Calculated properties

[golden rule on k·p from HSE with spin-orbit coupling, exact exchange interpolated by composition] GaSb at a strain of +1.45%: radiative coefficient B = 2.34 10⁻¹⁰ cm³/s